Th2Ni2Te (space group C2/m) by r2SCAN meta-GGA => energy above the hull (EAH) 0.0 meV/atom, crystal binding energy relative to isolated atoms 5.50 eV/atom, DOS at E_F 0.33 per eV per atom, Sommerfeld constant without mass enhancement 3.85 mJ/(mol K²), volumetric mass density 9.63 g/cm^3, formation energy E_f calculated with spin–orbit coupling (SOC) -0.809 eV/atom
SrCa5Ga6 (space group Cmmm) by r2SCAN meta-GGA => energy above the hull (EAH) 72 meV/atom, crystal binding energy relative to isolated atoms 2.90 eV/atom, DOS at E_F 0.42 per eV per atom, Sommerfeld constant without mass enhancement 11.8 mJ/(mol K²), volumetric mass density 3.90 g/cm^3
Cr4SnSe8 (space group R-3m) by r2SCAN meta-GGA => energy above the hull (EAH) 63 meV/atom, crystal binding energy relative to isolated atoms 3.56 eV/atom, DOS at E_F 0.37 per eV per atom, Sommerfeld constant without mass enhancement 11.3 mJ/(mol K²), volumetric mass density 5.29 g/cm^3, formation energy E_f calculated with spin–orbit coupling (SOC) -0.677 eV/atom
Ni5CuZn2 (space group Pbam, #55) by r2SCAN meta-GGA => energy above the hull (EAH) 32 meV/atom, crystal binding energy relative to isolated atoms 3.86 eV/atom, DOS at E_F 0.70 per eV per atom, Sommerfeld constant without mass enhancement 13.28 mJ/(mol K²), volumetric mass density 9.09 g/cm^3
Ba2PdNiSb2 (space group P-6m2), +1.2% biaxial strain in the (0001) plane by PBEsol+DMFT => electronic specific-heat coefficient γ 48.660 mJ/(mol K²)
Fe2PdP (space group Cmcm) by r2SCAN meta-GGA => energy above the hull (EAH) 91 meV/atom, crystal binding energy relative to isolated atoms 4.46 eV/atom, DOS at E_F 0.34 per eV per atom, Sommerfeld constant without mass enhancement 3.20 mJ/(mol K²), volumetric mass density 8.14 g/cm^3
LaSc2Pt2 (space group I4/mmm, #139) by r2SCAN meta-GGA => energy above the hull (EAH) 41 meV/atom, crystal binding energy relative to isolated atoms 5.77 eV/atom, DOS at E_F 1.26 per eV per atom, Sommerfeld constant without mass enhancement 14.80 mJ/(mol K²), volumetric mass density 8.99 g/cm^3, formation energy E_f calculated with spin–orbit coupling (SOC) -1.092 eV/atom
SrNiN (space group P42/mmc) by r2SCAN, harmonic, at constant volume => harmonic heat capacity at 298 K by r2SCAN 61.8 J/(mol K)
WZr metallic glass by r2SCAN meta-GGA (remark: a learned potential made the glass) => electronic density of states at the Fermi energy 0.87 per eV per atom, γ_band 2.5 ×10⁻⁴ k_B/K per atom
a-(Al0.63Y0.37)2O3 by r2SCAN+rVV10 (remark: a learned potential made the glass) => vibrational entropy at 300 K 1.97 k_B per atom, zero-point energy 79.3 meV/atom
Hf2Mo (space group Cmcm, #63) by PBEsol+DMFT => electronic specific-heat coefficient γ 8.388 mJ/(mol K²)
a-(Si0.35Ti0.07Te0.58)O2 by r2SCAN+rVV10 (remark: a learned potential made the glass) => vibrational entropy at 300 K 2.42 k_B per atom, zero-point energy 77.3 meV/atom
Au2In (space group I4/mmm) by DFT (PBEsol) => lowest zone-center optical phonon frequency (negative if imaginary) 84.01 cm-1, directionally averaged linear coefficient of thermal expansion (CTE) at 300 K 19.63 ×10⁻⁶ K⁻¹, linear thermal expansion coefficient perpendicular to the c axis at 300 K 20.62 ×10⁻⁶ K⁻¹, linear thermal expansion coefficient parallel to the c axis at 300 K 17.66 ×10⁻⁶ K⁻¹, macroscopic Grüneisen parameter at 300 K 2.871, C_p(300 K) 78.06 J/(mol K)
Sr2Ag2Sn (space group P4/mbm) by r2SCAN meta-GGA => energy above the hull (EAH) 105 meV/atom, crystal binding energy relative to isolated atoms 2.91 eV/atom, DOS at E_F 0.41 per eV per atom, Sommerfeld constant without mass enhancement 4.85 mJ/(mol K²), volumetric mass density 5.95 g/cm^3, formation energy E_f calculated with spin–orbit coupling (SOC) -0.391 eV/atom
Pd3Au3Zn2 (space group P-62m) by r2SCAN meta-GGA => energy above the hull (EAH) 32 meV/atom, crystal binding energy relative to isolated atoms 3.51 eV/atom, DOS at E_F 0.27 per eV per atom, Sommerfeld constant without mass enhancement 5.12 mJ/(mol K²), volumetric mass density 13.83 g/cm^3, formation energy E_f calculated with spin–orbit coupling (SOC) -0.324 eV/atom
Zr2Mo2C3N (space group R-3m, #166) by PBEsol+DMFT => electronic specific-heat coefficient γ 7.488 mJ/(mol K²)
a-Al-P-Si-B-O (cation ratio Al:P:Si:B = 32:23:23:22) by r2SCAN+rVV10 (remark: a learned potential made the glass) => vibrational entropy at 300 K 1.70 k_B per atom, zero-point energy 107 meV/atom
CaRuN3 (space group Cmcm, #63) by PBEsol+DMFT => electronic specific-heat coefficient γ 5.855 mJ/(mol K²)
ordered Ge0.125Si0.875O2 (space group P3121, #152) by r2SCAN meta-GGA => heat capacity at 50 K and constant volume 6.3 J/(mol K), heat capacity at 100 K and constant volume 16.5 J/(mol K), heat capacity at 200 K and constant volume 33.6 J/(mol K), heat capacity at 298 K and constant volume 45.0 J/(mol K), heat capacity at 600 K and constant volume 62.7 J/(mol K), heat capacity at 1000 K and constant volume 69.9 J/(mol K)
CaLaAg (space group P-62m) by r2SCAN meta-GGA => energy above the hull (EAH) 85 meV/atom, crystal binding energy relative to isolated atoms 3.09 eV/atom, DOS at E_F 1.02 per eV per atom, Sommerfeld constant without mass enhancement 7.20 mJ/(mol K²), volumetric mass density 5.09 g/cm^3
SnNi3S4 (space group P-43m) by PBEsol+DMFT => electronic specific-heat coefficient γ 33.504 mJ/(mol K²)
NbAuZn4 (space group P6/mmm, #191) by r2SCAN meta-GGA => energy above the hull (EAH) 88 meV/atom, crystal binding energy relative to isolated atoms 2.75 eV/atom, DOS at E_F 0.35 per eV per atom, Sommerfeld constant without mass enhancement 4.98 mJ/(mol K²), volumetric mass density 10.02 g/cm^3, formation energy E_f calculated with spin–orbit coupling (SOC) -0.132 eV/atom
Mg2CdSeS2 (space group Cmc21) by r2SCAN+rVV10, quasi-harmonic to first order, at constant pressure, with the electrons' part, if any => r2SCAN-calculated heat capacity Cp at 300 K 136.2 J/(mol K)
scheelite europium orthovanadate (EuVO4) by r2SCAN meta-GGA => phonon contribution to the entropy (T = 50 K) 7.2 J/(mol K), phonon contribution to the entropy (T = 100 K) 30.0 J/(mol K), phonon contribution to the entropy (T = 200 K) 79.2 J/(mol K), phonon contribution to the entropy (T = 298 K) 120.0 J/(mol K), phonon contribution to the entropy (T = 600 K) 208.2 J/(mol K), phonon contribution to the entropy (T = 1000 K) 280.8 J/(mol K)
La2YAl2 (space group Immm, #71) by r2SCAN meta-GGA => energy above the hull (EAH) 42 meV/atom, crystal binding energy relative to isolated atoms 4.18 eV/atom, DOS at E_F 0.58 per eV per atom, Sommerfeld constant without mass enhancement 6.85 mJ/(mol K²), volumetric mass density 4.91 g/cm^3
Sn2TaS2 (space group P63/mmc) by r2SCAN+rVV10 => energy above the hull (EAH) 114 meV/atom, crystal binding energy relative to isolated atoms 4.95 eV/atom, DOS at E_F 0.36 per eV per atom, Sommerfeld constant without mass enhancement 4.25 mJ/(mol K²), volumetric mass density 7.11 g/cm^3, formation energy E_f calculated with spin–orbit coupling (SOC) -0.661 eV/atom
BaBi2As2 (space group R-3m, #166) by r2SCAN+rVV10 => energy above the hull (EAH) 113 meV/atom, crystal binding energy relative to isolated atoms 3.17 eV/atom, DOS at E_F 0.29 per eV per atom, Sommerfeld constant without mass enhancement 3.45 mJ/(mol K²), volumetric mass density 7.41 g/cm^3, formation energy E_f calculated with spin–orbit coupling (SOC) -0.461 eV/atom
Ta4V2Ga3C3 (space group C2/c, #15) by r2SCAN meta-GGA => energy above the hull (EAH) 11 meV/atom, crystal binding energy relative to isolated atoms 6.62 eV/atom, DOS at E_F 0.48 per eV per atom, Sommerfeld constant without mass enhancement 13.7 mJ/(mol K²), volumetric mass density 11.07 g/cm^3, formation energy E_f calculated with spin–orbit coupling (SOC) -0.571 eV/atom
Au3SnSb3 (space group P-1, #2) by r2SCAN+rVV10 => energy above the hull (EAH) 134 meV/atom, crystal binding energy relative to isolated atoms 3.27 eV/atom, DOS at E_F 0.39 per eV per atom, Sommerfeld constant without mass enhancement 6.37 mJ/(mol K²), volumetric mass density 10.01 g/cm^3, formation energy E_f calculated with spin–orbit coupling (SOC) 0.054 eV/atom
brownmillerite-type La2Co2O5 by r2SCAN+U => heat capacity at 50 K and constant volume 40.5 J/(mol K), heat capacity at 100 K and constant volume 94.5 J/(mol K), heat capacity at 200 K and constant volume 161.1 J/(mol K), heat capacity at 298 K and constant volume 189.0 J/(mol K), heat capacity at 600 K and constant volume 214.2 J/(mol K), heat capacity at 1000 K and constant volume 220.5 J/(mol K)
BaFeF5 (space group P21/c, #14) by r2SCAN+U => heat capacity at 50 K and constant volume 37.1 J/(mol K), heat capacity at 100 K and constant volume 82.6 J/(mol K), heat capacity at 200 K and constant volume 131.6 J/(mol K), heat capacity at 298 K and constant volume 151.2 J/(mol K), heat capacity at 600 K and constant volume 168.0 J/(mol K), heat capacity at 1000 K and constant volume 172.2 J/(mol K)
PtGaSi (space group P4/nmm) by r2SCAN meta-GGA => energy above the hull (EAH) 0.0 meV/atom, crystal binding energy relative to isolated atoms 4.97 eV/atom, DOS at E_F 0.33 per eV per atom, Sommerfeld constant without mass enhancement 2.31 mJ/(mol K²), volumetric mass density 9.75 g/cm^3, formation energy E_f calculated with spin–orbit coupling (SOC) -0.568 eV/atom